First-principles data

crystal; symmetry; system; functional; result
YWN3; P21/m; holes; HSE06 + spin-orbit coupling; "highest power factor over relaxation time (300 K) 21 ×10¹⁰ W/(m K² s); highest power factor over relaxation time (600 K) 44 ×10¹⁰ W/(m K² s); highest power factor over relaxation time (900 K) 56 ×10¹⁰ W/(m K² s)"
NiRhZnIn; Pmmm; -; DFT-r2SCAN; "electrons per atom (filled shells, In 5s) 1.2; band centre from the Fermi level (filled shells, In 5s) -6.86 eV; electrons per atom (filled shells, In 5p) 2.5; band centre from the Fermi level (filled shells, In 5p) -4.12 eV"
InFe3Sr4O12; Im-3m; -; r²SCAN+U; computed band gap 0.00 eV
AlGaB2P4; Amm2; -3% (001) biaxial strain; DFT-HSE06; computed band gap 0.93 eV
Cd3BeS2Se2; R3m; -; PET-OMAD-S (machine-learned potential); lowest optical phonon at the zone centre (negative if imaginary) 29.37 cm⁻¹
AuAgCuMg; P4/nmm; -; DFT-r2SCAN; "colour CIELAB (L*) 92; colour CIELAB (a*) -4; colour CIELAB (b*) 28; colour CIELAB (C*) 28"
Au4LiNa2; R-3m; -; DFT-r2SCAN; bulk modulus 54 GPa
AuPtCaSr; Amm2; -; DFT-r2SCAN; "states at the Fermi level per eV per atom of its element (Sr 4d) 0.38; states at the Fermi level per eV per atom of its element (Ca 3d) 0.25; states at the Fermi level per eV per atom of its element (Pt 5d) 0.12; states at the Fermi level per eV per atom of its element (Au 5d) 0.030"